According to r²SCAN, hexagonal Y2In [P-62m, No. 189] has a ΔHf of -0.48 eV atom⁻¹.
According to r²SCAN, AgSn8W7O32 [P1] has a ΔHf of -1.87 eV atom⁻¹.
According to PBEsol, cubic PbPtTe [P213, No. 198] has a ΔHf of -0.34 eV atom⁻¹.
According to r²SCAN, CoSc7Cl12 [R-3] has a ΔHf of -2.08 eV atom⁻¹.
At the r²SCAN level, orthorhombic HfGe [Pnma, No. 62] shows a ΔHf of -0.70 eV atom⁻¹.
At the PBEsol level, tetragonal Cd4SSe2Te [I-42m, No. 121] shows a ΔHf of -0.53 eV atom⁻¹.
According to SevenNet-l3i5+D3(BJ) (machine-learned potential), monoclinic BaHfAs2O8 [C2/m, No. 12] has a ΔHf of -2.26 eV atom⁻¹.
According to r²SCAN+rVV10, rhombohedral SnSiC3 [R-3m, No. 166] has a ΔHf of 0.78 eV atom⁻¹.